DFT results

compound	symmetry	method	remark	result
VTa2NbO8	Cmm2	LAK	another spin order may be lower	net moment 3.92 μB/formula unit
cobalt monoboride	Pnma	DFT-r2SCAN	-	net magnetic moment 0.00 μB/formula unit
CoCrNiO4	Imma	DFT-r2SCAN	another spin order may be lower	magnetic moment 1.00 μB per formula unit
CdCoNiPb	F-43m	DFT-PBEsol	another spin order may be lower	total spin moment 1.08 μB per formula unit